First-principles data

r2SCAN+rVV10 predicts that monoclinic PdIBr [No. 14] has an E_f of -0.34 eV atom⁻¹.
DFT-r2SCAN gives BaHgTl [P63/mmc] a bulk modulus B of 30 GPa.